Simulation summary

Task: estimate the PBEsol result for KLaSeTe (R3m, No. 160).
Answer: frequency of the lowest Γ-point optical mode (negative values denote imaginary frequencies) 88.93 1/cm, average lattice thermal conductivity at 300 K 2.389 W m⁻¹ K⁻¹, lattice thermal conductivity perpendicular to the c axis at 300 K 2.991 W m⁻¹ K⁻¹, c-axis lattice thermal conductivity at 300 K 1.187 W m⁻¹ K⁻¹ and average κ_L at 300 K (isotopically pure) 2.427 W m⁻¹ K⁻¹

Q: What does r2SCAN+rVV10 give for YIn2AlS6 (C2/c, No. 15) (at 600 kelvin)?
A: The cubic-to-harmonic force ratio in percent at classical thermal displacements is 26, the 4ph percentage of the scattering rate of heat-carrying modes is 19 and the percentage of lattice thermal conductivity from wave-like tunnelling is 30.

Task: estimate the r2SCAN result for Bi3CuS5 (C2/m, No. 12).
Answer: distance to the convex hull 40 meV per atom, cohesion energy 3.19 eV atom⁻¹, volumetric mass density 6.47 g/cm³ and formation energy per atom including spin-orbit coupling -0.258 eV atom⁻¹

Q: What does r2SCAN give for YB3O6 (Ibam, No. 72) (remark: without LO-TO splitting)?
A: The highest Γ-point phonon frequency is 1418 1/cm.

Q: What does r2SCAN+rVV10 give for Cs3AgCa2Cl9 (P-3m1, No. 164)?
A: The main component V_zz of the EFG tensor at Ag is 0.28 ×10²¹ V/m², the EFG asymmetry (Ag) is 0.00, the main component V_zz of the EFG tensor at Ca is -0.35 ×10²¹ V/m², the EFG asymmetry (Ca) is 0.00, the magnitude of C_Q(Ca) is 0.347 MHz and the Ca NQR frequency ν_NQR (highest line) is 0.074 MHz.

Task: estimate the r2SCAN result for Ca6As2ON (P4/mmm, No. 123).
Answer: As 4s orbital occupancy per atom 1.8, centre of gravity of the occupied As 4s states with respect to the Fermi energy -11.76 eV, As 4p orbital occupancy per atom 4.9, centre of gravity of the occupied As 4p states with respect to the Fermi energy -3.75 eV, O 2p orbital occupancy per atom 5.4 and centre of gravity of the occupied O 2p states with respect to the Fermi energy -6.37 eV

Q: What does r2SCAN give for CeCo2Si2 (I4/mmm, No. 139)?
A: The imaginary part of the interband dielectric function at 0.5 eV is 46, the imaginary part of the interband dielectric function at 0.75 eV is 33, the imaginary part of the interband dielectric function at 1 eV is 29, the imaginary part of the interband dielectric function at 1.25 eV is 25, the imaginary part of the interband dielectric function at 1.5 eV is 21 and the imaginary part of the interband dielectric function at 2 eV is 17.

Q: What does r2SCAN+rVV10 give for amorphous Al56Si26Hf18 oxynitride with 50% N (remark: a learned potential made the glass)?
A: The phonon heat capacity C_v(100 K) in the harmonic approximation is 0.156 J/(g K), the phonon heat capacity C_v(150 K) in the harmonic approximation is 0.264 J/(g K), the phonon heat capacity C_v(200 K) in the harmonic approximation is 0.359 J/(g K), the phonon heat capacity C_v(250 K) in the harmonic approximation is 0.439 J/(g K), the phonon heat capacity C_v(300 K) in the harmonic approximation is 0.503 J/(g K) and the phonon heat capacity C_v(400 K) in the harmonic approximation is 0.593 J/(g K).

Q: What does r2SCAN+rVV10 give for non-crystalline ZrO2–La2O3 (70.1 mol% ZrO2, 29.9 mol% La2O3) (remark: a learned potential made the glass)?
A: The average La Born effective charge Z* is 4.22 e, the average O Born effective charge Z* is -2.62 e and the average Zr Born effective charge Z* is 4.99 e.

Task: estimate the r2SCAN result for K3Ho(PO4)2 (P21/m, No. 11).
Answer: shear elastic modulus 36.0 GPa, modulus of elasticity 90.5 GPa, Poisson's ratio (μ) 0.26, volumetric mass density 4.07 g/cm³, bulk modulus (K) 60.0 GPa and elastic anisotropy index Aᵁ 0.43

Q: What does r2SCAN give for AgBiP2O7 (P21/c, No. 14)?
A: The distance to the convex hull is 0.0 meV per atom, the cohesion energy is 4.81 eV atom⁻¹, the volumetric mass density is 5.52 g/cm³ and the formation energy per atom including spin-orbit coupling is -1.866 eV atom⁻¹.

Task: estimate the r2SCAN+rVV10 result for Sn4SiTe6 (Cc, No. 9).
Answer: shortest Si–Te distance 2.47 Å and shortest Sn–Te distance 2.88 Å

Q: What does r2SCAN give for Y2TiPt3Ga4 (P-4m2, No. 115) (remark: metallic, and in good metals electrons carry most of the heat)?
A: The Pugh's ratio B/G is 4.77, the speed of sound (longitudinal) is 4.07 km/s, the shear-wave speed c_s is 1.65 km/s, the Debye velocity is 1.87 km/s, the T_Debye is 210 K and the κ_ph,min is 0.59 W m⁻¹ K⁻¹.

Task: estimate the HSE06 result for Nb_{Ti} in Ba2TiS4 (Pnma, No. 62) (remark: further charges may be stable).
Answer: (0/+1) level relative to the valence band maximum 2.37 eV and donor ionization energy (0/+1) 0.59 eV

Q: What does r2SCAN+rVV10 give for AgAuF5 (C2/c, No. 15)?
A: The distance to the convex hull is 37 meV per atom, the cohesion energy is 2.87 eV atom⁻¹, the volumetric mass density is 7.15 g/cm³ and the formation energy per atom including spin-orbit coupling is -1.253 eV atom⁻¹.

Q: What does r2SCAN+rVV10 give for Fm-3m YB12(111) on Pbcm PbO(100)?
A: The smallest cross-interface atomic separation is 2.91 Å.

Task: estimate the r2SCAN result for Ti3VPd (Ima2, No. 46).
Answer: magnitude of C_Q(Pd) 83.2 MHz and Pd NQR frequency ν_NQR (highest line) 23.2 MHz

Q: What does r2SCAN give for a thin (001)-oriented layer of ScNbGe (around 7 Å in thickness, indices relative to the ordered structure's axes)?
A: The workfunction is 2.37 eV.

Task: estimate the PET-MAD-S 1.6 (machine-learned potential) result for In5GaN6 (C222, No. 21).
Answer: frequency of the lowest Γ-point optical mode (negative values denote imaginary frequencies) 107.4 1/cm, average lattice thermal conductivity at 300 K 61.29 W m⁻¹ K⁻¹ and average κ_L at 300 K (isotopically pure) 62.05 W m⁻¹ K⁻¹

Q: What does r2SCAN give for Mg5ZnIn8 (I-4)?
A: The E_f is -0.03 eV atom⁻¹.

Q: What does HSE06 give for orthorhombic MgGeN2 (Pna21, No. 33)?
A: The high-frequency dielectric constant is 4.48, the refraction index is 2.12, the birefringence is 0.039, the reflectance R (hν < E_g) is 0.128 and the optical polarizability is 6.02 Å³ per formula unit.

Q: What does r2SCAN give for Ca2ScOsO6 (P21/c)?
A: The average on-site force constant of Ca is 115 N/m, the average on-site force constant of Sc is 257 N/m, the average on-site force constant of Os is 650 N/m and the average on-site force constant of O is 199 N/m.

Task: estimate the r2SCAN+rVV10 result for Ba2BiUS6 (C2/m, No. 12).
Answer: E_f -1.71 eV atom⁻¹

Task: estimate the r2SCAN result for the (001) surface of ScNi2Si2 (I4/mmm, No. 139) (top layer Si, then 2 Ni).
Answer: workfunction 4.50 eV